Computed values

Within r2SCAN+rVV10, Cs₃SrGe₂Cl₉ [No. 164] is found to have a closest Ge–Cl contact distance of 2.61 Å, a closest Sr–Cl contact distance of 2.81 Å and a closest Cs–Cl contact distance of 3.74 Å.
a Nb₃Sn(110)/PtO₂(010) junction was studied in r2SCAN+rVV10 (remark: this method failed a lab check: work of separation), where its work of separation (WoS) equals 7.54 J m⁻².
Sc4BiS2 [P63/mmc] was studied in r2SCAN+rVV10, where its G equals 43 GPa and its Young's modulus equals 111 GPa.
ScFeIn₂ [No. 63] was studied in r2SCAN + spin-orbit coupling, where its spin part of the magnetisation equals 0.31 T.
K₂Ba₁₀Sb(BO₃)₆I [No. 140] was studied in r2SCAN, where its V/N equals 19 A^3/atom.
Ca₃Pd₆Ga₂ [No. 229] was studied in r2SCAN, where its closest Pd–Ga contact distance equals 2.56 Å and its closest Ca–Pd contact distance equals 3.04 Å.
Ca3Ag2Sn [P4/mmm] was studied in r2SCAN, where its mean atoms-in-molecules (AIM) basin volume for Ca equals 15.1 Å^3, its mean atoms-in-molecules (AIM) basin volume for Ag equals 34.8 Å^3 and its mean atoms-in-molecules (AIM) basin volume for Sn equals 41.1 Å^3.
YHfIr₂Al [No. 119] was studied in PBEsol, where its K0 equals 150 GPa.
Pt3In on SiGe(110) was studied in r2SCAN, where its γ_int equals -1.30 J m⁻².
BaGa₂ [No. 227] was studied in PBEsol, where its ħω_p (directional average) equals 5.364 eV, its direction-averaged ρλ equals 12.43 10⁻¹⁶ Ω m², its ν_VRH equals 0.204, its longitudinal wave velocity of the polycrystalline aggregate equals 3.740 km s⁻¹, its polycrystalline transverse sound velocity equals 2.281 km s⁻¹ and its θD from elastic constants equals 261.0 K.
KSnO₂ [No. 2] was studied in HSE06, where its calculated Eg^dir equals 3.82 eV and its calculated electronic band gap Eg with SOC included equals 3.61 eV.
barium selenite [No. 161] was studied in r2SCAN, where its basal-plane hole effective mass equals 1.3 m_e and its hole effective mass along the c axis equals 0.97 m_e.
Within a dielectric-dependent hybrid + spin-orbit coupling, the BaₓSr₁₋ₓHfO₃ (x = 0.5)/SrZrO₃ interface on LaIn₀.₅Y₀.₅O₃(001) is found to have a barrier height for holes going from Ba₀.₅Sr₀.₅HfO₃ to SrZrO₃ of 0.075 eV, a calculated Eg(Ba₀.₅Sr₀.₅HfO₃) of 5.946 eV and a calculated Eg(SrZrO₃) of 5.823 eV.
Within r2SCAN, FrTe₂O₆ [No. 166] is found to have a calculated Eg of 0.9 eV.
Within HSE06 + spin-orbit coupling, mobile electrons in LaBiO₄ [No. 88] is found to have a thermopower S with 1e+18 carriers/cm³ at 600 K of -496 μV K⁻¹, a thermopower S with 1e+19 carriers/cm³ at 600 K of -301 μV K⁻¹ and a thermopower S with 1e+20 carriers/cm³ at 600 K of -127 μV K⁻¹.
Within B3LYP, Cd4As2I3 [Pa-3] is found to have a calculated Eg of 2.0 eV.
Within r2SCAN, Mg₂CuAl [No. 99] is found to have an interband part of Im ε(ω) at a photon energy of 0.5 eV of 61, an interband part of Im ε(ω) at a photon energy of 0.75 eV of 56, an interband part of Im ε(ω) at a photon energy of 1 eV of 54, an interband part of Im ε(ω) at a photon energy of 1.25 eV of 48, an interband part of Im ε(ω) at a photon energy of 1.5 eV of 31 and an interband part of Im ε(ω) at a photon energy of 2 eV of 19.
Zr₉Co₇In₁₄ [No. 225] was studied in r2SCAN (remark: without LO-TO splitting), where its top zone-centre optical mode equals 234 cm⁻¹.
Within r2SCAN+U+rVV10, Mn₃FeCl₈ [No. 12] is found to have an effective hole mass for density of states calculations of 7.6 m_e, a Nv at 300 K of 5.2e+20 cm^-3 and an energy separation to the next valence band of the same spin of 0.00 eV.
In₅N₄P [No. 160] (P = 20 GPa) was studied in SevenNet-l3i5 (machine-learned potential), where its V/N equals 15 A^3/atom.
Within r2SCAN, zircon-type ZrSiO₄ is found to have a self-trapping energy EST for electrons of 0.57 eV and an energy level below the CBM of an electron self-trapped on Zr of 1.35 eV.
Within r2SCAN+rVV10 with HSE06 band edges, interstitial H (Hᵢ) in Ca₂Bi₂Se₅ [No. 164] is found to have a (+1/−1) transition level above the valence band of 1.06 eV and a (+1/−1) transition level below the conduction band of 0.38 eV.
Within r2SCAN, La₂ScSi₂ [No. 127] is found to have a calculated Eg of 0.0 eV.
A Ca atom occupying an Y lattice site (Ca_Y) in yttrium sesquisulfide [No. 62] (4c site (0.19, 0.25, 0.5), most favorable growth conditions for this defect) was studied in r2SCAN with HSE06 band edges (remark: further charges may be stable), where its energy of formation for net charge -1 with the electron chemical potential at the VBM equals 1.47 eV.